{"formula": "YInSeS", "sg": "P-6m2", "xc": "r2SCAN+rVV10", "isochoric heat capacity (50 K) [J/(mol K)]": 42.8, "isochoric heat capacity (100 K) [J/(mol K)]": 72.8, "isochoric heat capacity (200 K) [J/(mol K)]": 91.2, "isochoric heat capacity (298 K) [J/(mol K)]": 95.6, "isochoric heat capacity (600 K) [J/(mol K)]": 98.8, "isochoric heat capacity (1000 K) [J/(mol K)]": 99.2}
{"formula": "VWRu", "sg": "P4/nmm", "xc": "PBEsol+DMFT", "electronic heat capacity coefficient γ [mJ/(mol K²)]": 5.679}